Computed values

* CdSnF₆ (space group R3̄, #148), point defect Cd_{Sn}, in the growth that favours it most: r2SCAN with HSE06 band edges (remark: further charges may be stable) formation energy with Fermi level at valence band top (charge -1) 5.46 eV, formation energy with Fermi level at valence band top (charge -2) 9.68 eV
* Pd₃CuBe₂ (space group P4/mmm, #123): r2SCAN volume 11.8 Å³ per atom